DFT results

ordered Sc0.125Al0.875N (Pm, #6) was studied in r2SCAN, where its ε(0) equals 9.
CuScSe2 (P-42_1m, #113) (constrained to the ScCuS2 lattice) was studied in r2SCAN+D3(BJ) (remark: doubtful), where its ε(0) equals 18.
Within r2SCAN and HSE06, Na3Cu(NO3)(P2O7)·3H2O (P2_1/m, #11) is found to have an ε(0) of 6.
Gd3O6Y (R-3, #148) was studied in r2SCAN and HSE06, where its ε(0) equals 13.